First-principles data

Formula	Symmetry	Method	Result
Cu2CdSiS4	Pmn21, No. 31	SOGGA11	cell volume 311.3 Å³; number of formula units Z 2
ZrV2C2	R-3m, No. 166	r²SCAN+rVV10+SOC	conventional cell volume (hexagonal axes) 176.1 Å³; number of formula units Z 3